Crystal  Symmetry  Functional  Remark  Result
SnGaMn  #107  r²SCAN+SOC  not the ground state  net moment 2.46 μB/formula unit
Mg3Sr2Li  #194  GGA-PBE  -  total spin moment 0.00 μB/formula unit
Al2BiSe4  #126  r²SCAN  -  total spin moment per formula unit 0.00 μB
Nb2ZrO7  #13  r²SCAN+rVV10  -  total magnetic moment per formula unit 0.00 μB